## hafnium dioxide (P-31m, #162)
DFT (r2SCAN) results
cell volume V (9 atoms): 111.1 Å³

## InBSbP (P3m1, #156)
DFT-PBEsol results
cell volume V (Z = 1): 78.07 Å³
volume per atom: 19.52 Å³